cubic WZn3O6 [Pa-3] / r²SCAN / cell volume: 965.6 Å³ / number of formula units Z: 8
monoclinic FeCa2N2 [C2/m] / r²SCAN / cell volume: 312.0 Å³ / number of atoms in the cell: 20 / volume per atom: 15.60 Å³